According to r²SCAN, Y4RuSb in #15 has an energy above the convex hull of 62 meV/atom, a cohesion energy of 4.85 eV/atom, a D(EF) of 0.86 per eV per atom, a Sommerfeld constant without mass enhancement of 12.18 mJ/(mol K²), a ρ_calc of 5.73 g/cm3 and a formation energy with SOC of -0.626 eV/atom. According to PBEsol+DMFT, SrCo2Ga2 in I4/mmm has an electronic specific heat coefficient of 2.925 mJ/(mol K²). At the r²SCAN level, MgRh4Zn7 in P-1 shows an energy above the convex hull of 104 meV/atom, a cohesion energy of 3.15 eV/atom, a D(EF) of 0.31 per eV per atom, a Sommerfeld constant without mass enhancement of 8.6 mJ/(mol K²) and a ρ_calc of 8.85 g/cm3. At the r²SCAN level, Zr4Cu2S in #12 shows an energy above the convex hull of 35 meV/atom, a cohesion energy of 5.39 eV/atom, a D(EF) of 0.81 per eV per atom, a Sommerfeld constant without mass enhancement of 13.30 mJ/(mol K²) and a ρ_calc of 6.59 g/cm3. According to r²SCAN, La2Rh3AuSb4 in #115 has an energy above the convex hull of 38 meV/atom, a cohesion energy of 4.66 eV/atom, a D(EF) of 0.39 per eV per atom, a Sommerfeld constant without mass enhancement of 9.2 mJ/(mol K²), a ρ_calc of 9.41 g/cm3 and a formation energy with SOC of -0.878 eV/atom. According to r²SCAN, LaCoRhGe2 in #119 has an energy above the convex hull of 13 meV/atom, a cohesion energy of 5.11 eV/atom, a D(EF) of 0.57 per eV per atom, a Sommerfeld constant without mass enhancement of 6.70 mJ/(mol K²) and a ρ_calc of 8.13 g/cm3. According to PBEsol+DMFT, MnFe6Al5 in #65 (-1% biaxial strain in the (001) plane) has an electronic specific heat coefficient of 138.5 mJ/(mol K²). At the r²SCAN+rVV10 level, La6SiSb2Se3 in C2/m shows an energy above the convex hull of 27 meV/atom, a cohesion energy of 5.45 eV/atom, a D(EF) of 0.35 per eV per atom, a Sommerfeld constant without mass enhancement of 10.0 mJ/(mol K²), a ρ_calc of 6.02 g/cm3 and a formation energy with SOC of -1.795 eV/atom. At the PBEsol+DMFT level, TaW5Mo4 in #123 shows an electronic specific heat coefficient of 11.24 mJ/(mol K²). At the PBEsol+DMFT level, WNi3 in #139 shows an electronic specific heat coefficient of 8.380 mJ/(mol K²). At the r²SCAN level, SrSbF5 in #57 shows a S_vib at 50 K of 23.1 J/(mol K), a S_vib at 100 K of 67.2 J/(mol K), a S_vib at 200 K of 145.6 J/(mol K), a S_vib at 298 K of 203.7 J/(mol K), a S_vib at 600 K of 317.1 J/(mol K) and a S_vib at 1000 K of 404.6 J/(mol K). According to r²SCAN, Ru2AlP in #123 has an energy above the convex hull of 87 meV/atom, a cohesion energy of 5.49 eV/atom, a D(EF) of 0.16 per eV per atom, a Sommerfeld constant without mass enhancement of 1.48 mJ/(mol K²) and a ρ_calc of 8.49 g/cm3. At the r²SCAN, harmonic level, MgZr2H6 in R-3m (element: H) shows a r2SCAN ratio of the top to the bottom of the first phonon gap (1 if gapless) of 2.29, a DFT-r2SCAN zero point energy of 149.6 meV/atom, a S_vib(298 K, r2SCAN) of 96.3 J/(mol K), a centroid of the H-projected phonon DOS calculated with r2SCAN of 1111 cm^-1, a mean force constant of H (r2SCAN) of 76 N/m and an RMS displacement of H along one axis at 0 K (r2SCAN) of 0.127 Å. At the r²SCAN level, CrPd9Zn2 in P4/mmm shows an energy above the convex hull of 25 meV/atom, a cohesion energy of 3.88 eV/atom, a D(EF) of 1.04 per eV per atom, a Sommerfeld constant without mass enhancement of 29.4 mJ/(mol K²) and a ρ_calc of 10.82 g/cm3. According to r²SCAN, Co2Pd in #227 has an energy above the convex hull of 32 meV/atom, a cohesion energy of 4.50 eV/atom, a D(EF) of 0.69 per eV per atom, a Sommerfeld constant without mass enhancement of 4.92 mJ/(mol K²) and a ρ_calc of 10 g/cm3. At the r²SCAN level, MoRh5Pt6 in #71 shows an energy above the convex hull of 35 meV/atom, a cohesion energy of 5.71 eV/atom, a D(EF) of 1.18 per eV per atom, a Sommerfeld constant without mass enhancement of 33.5 mJ/(mol K²), a ρ_calc of 16.88 g/cm3 and a formation energy with SOC of -0.136 eV/atom. According to r²SCAN, Ca3IrZn in #14 has an energy above the convex hull of 46 meV/atom, a cohesion energy of 3.28 eV/atom, a D(EF) of 0.65 per eV per atom, a Sommerfeld constant without mass enhancement of 7.70 mJ/(mol K²), a ρ_calc of 4.79 g/cm3 and a formation energy with SOC of -0.297 eV/atom. According to r²SCAN, Ba2InSn3 in #69 has an energy above the convex hull of 89 meV/atom, a cohesion energy of 3.32 eV/atom, a D(EF) of 0.58 per eV per atom, a Sommerfeld constant without mass enhancement of 8.28 mJ/(mol K²), a ρ_calc of 5.75 g/cm3 and a formation energy with SOC of -0.613 eV/atom. At the r²SCAN level, Y2NiCu3 in #25 shows an energy above the convex hull of 20 meV/atom, a cohesion energy of 4.35 eV/atom, a D(EF) of 0.65 per eV per atom, a Sommerfeld constant without mass enhancement of 9.24 mJ/(mol K²) and a ρ_calc of 6.61 g/cm3. At the r²SCAN level, MnPd8Sb2 in #44 shows an energy above the convex hull of 66 meV/atom, a cohesion energy of 4.11 eV/atom, a D(EF) of 0.45 per eV per atom, a Sommerfeld constant without mass enhancement of 11.6 mJ/(mol K²), a ρ_calc of 10.57 g/cm3 and a formation energy with SOC of -0.361 eV/atom. At the PBEsol+DMFT level, Nb2RuNi in #123 shows an electronic specific heat coefficient of 10.344 mJ/(mol K²). At the PET-OMAD-S (machine-learned potential) level, AlB2-type ScB2 in #191 shows a mean linear expansion coefficient α at 300 K of 5.360 10⁻⁶/K, an average Grüneisen parameter at 300 K of 1.020, a CP(T = 300 K) of 49.41 J/(mol K) and an entropy S at T = 298.15 K of 34.65 J/(mol K). In the lab, it shows a linear thermal expansion coefficient of 7.1 10⁻⁶/K (293 to 873 K, average over directions). At the r²SCAN level, V2Rh3Zn in P4/mmm shows an energy above the convex hull of 26 meV/atom, a cohesion energy of 4.98 eV/atom, a D(EF) of 0.62 per eV per atom, a Sommerfeld constant without mass enhancement of 8.76 mJ/(mol K²) and a ρ_calc of 9.75 g/cm3. According to r²SCAN, ScNiZn2 in #216 has an energy above the convex hull of 89 meV/atom, a cohesion energy of 3.23 eV/atom, a D(EF) of 0.58 per eV per atom, a Sommerfeld constant without mass enhancement of 5.44 mJ/(mol K²) and a ρ_calc of 6.73 g/cm3. According to r²SCAN, Si2ON2 in #36 has a S_vib at 50 K of 1.0 J/(mol K), a S_vib at 100 K of 7.5 J/(mol K), a S_vib at 200 K of 28.0 J/(mol K), a S_vib at 298 K of 50.5 J/(mol K), a S_vib at 600 K of 111.0 J/(mol K) and a S_vib at 1000 K of 166.5 J/(mol K). As measured, it has a standard entropy of 45.35 J/(mol K) (sinoite, 298.15 K). At the r²SCAN level, Nb2AuAl in P4/mmm shows an energy above the convex hull of 34 meV/atom, a cohesion energy of 5.29 eV/atom, a D(EF) of 0.63 per eV per atom, a Sommerfeld constant without mass enhancement of 5.96 mJ/(mol K²), a ρ_calc of 10.06 g/cm3 and a formation energy with SOC of -0.348 eV/atom. At the r²SCAN level, V6Mn5Ga in #71 shows an energy above the convex hull of 47 meV/atom, a cohesion energy of 4.12 eV/atom, a D(EF) of 0.73 per eV per atom, a Sommerfeld constant without mass enhancement of 20.5 mJ/(mol K²) and a ρ_calc of 6.63 g/cm3. At the r²SCAN level, Cu3Ag in #2 shows an energy above the convex hull of 93 meV/atom, a cohesion energy of 3.55 eV/atom, a D(EF) of 0.28 per eV per atom, a Sommerfeld constant without mass enhancement of 2.64 mJ/(mol K²) and a ρ_calc of 9.56 g/cm3. According to r²SCAN, CaSn2O5 in #2 has a S_vib at 50 K of 10.4 J/(mol K), a S_vib at 100 K of 38.4 J/(mol K), a S_vib at 200 K of 102.4 J/(mol K), a S_vib at 298 K of 157.6 J/(mol K), a S_vib at 600 K of 277.6 J/(mol K) and a S_vib at 1000 K of 374.4 J/(mol K). At the PBEsol+DMFT level, V2Se3 in #12 shows an electronic specific heat coefficient of 5.090 mJ/(mol K²). According to r²SCAN, Mn3Ni12In in #123 has an energy above the convex hull of 24 meV/atom, a cohesion energy of 4.40 eV/atom, a D(EF) of 0.46 per eV per atom, a Sommerfeld constant without mass enhancement of 17.4 mJ/(mol K²) and a ρ_calc of 8.84 g/cm3. At the r²SCAN level, Au2Al2Sn in #139 shows an energy above the convex hull of 124 meV/atom, a cohesion energy of 3.68 eV/atom, a D(EF) of 0.38 per eV per atom, a Sommerfeld constant without mass enhancement of 4.50 mJ/(mol K²), a ρ_calc of 9.67 g/cm3 and a formation energy with SOC of -0.242 eV/atom.